{"compound": "MoTi3Si2Ge2", "space_group": "#25", "method": "DFT-LDA", "volume per atom [Å³ per atom]": 14.7}
{"compound": "V4MoSb4", "space_group": "I4/m", "method": "DFT (r2SCAN)", "volume per atom [Å³ per atom]": 19.6}
{"compound": "tungsten molybdenum selenide (WMo3Se8)", "space_group": "#187", "method": "r2SCAN+rVV10", "wavenumber shift per unit pressure of the highest-lying mode [cm-1/GPa]": 2.2, "Grüneisen parameter γ_i of the highest-wavenumber mode": 0.24, "minimum mode Grüneisen parameter for frequencies at or above 50 cm-1": 0.2, "B [GPa]": 39}
{"compound": "Zr5ZnBi3", "space_group": "P63/mcm", "method": "DFT (r2SCAN)", "imaginary dielectric function ε_2 (interband only) at 0.5 eV": 61, "imaginary dielectric function ε_2 (interband only) at 0.75 eV": 42, "imaginary dielectric function ε_2 (interband only) at 1 eV": 36, "imaginary dielectric function ε_2 (interband only) at 1.25 eV": 30, "imaginary dielectric function ε_2 (interband only) at 1.5 eV": 26, "imaginary dielectric function ε_2 (interband only) at 2 eV": 19}
{"compound": "intermetallic MnAu", "space_group": "#221", "experiment": "MnAu (body-centred tetragonal, c/a < 1, P4/mmm): ordered moment = 4.2 μB (for Mn)", "method": "rMS-RPBEl", "remark": "doubtful: the cell's symmetry or starting geometry may have kept it from a lower structure", "electronic density of states near the Fermi level (within about 0.4 eV) [states/eV per atom]": 0.459, "maximum local spin moment [μ_B]": 4.027}
{"compound": "intermetallic Ba2Pt5Ga4", "space_group": "#69", "method": "DFT (r2SCAN)", "calculated bandgap [eV]": 0.00}
{"compound": "palmierite-type Ba3Nb2O8", "space_group": "R-3m", "method": "hybrid DFT (HSE06)", "calculated bandgap [eV]": 6.14}
{"compound": "NaLiSrBr4", "space_group": "Cm", "system": "at 4 GPa", "method": "DD-RSH-CAM", "calculated smallest direct gap [eV]": 7.227}